* FeCoNi₆ [Fm3̄m, cubic]: r²SCAN magnetic moment 9.5 μB per formula unit
* NiReSbO6 [P42nm]: r²SCAN magnetic moment 0.02 μB/formula unit